1. ordered Mg0.8Zn0.2O in #12, O vacancy, Wyck. 4i, x/a = 0.4, y/b = 0, z/c = 0.1: r2SCAN with HSE06 band edges (remark: further charges may be stable) photoluminescence linewidth at room temperature for recombination of a conduction-band electron with the defect in charge state +2 0.69 eV
2. Bi3TaO7 in #2, Bi self-interstitial: r2SCAN with HSE06 band edges (remark: further charges may be stable) spectral width of the emission at room temperature (h⁺ capture, initial q = +1) 0.55 eV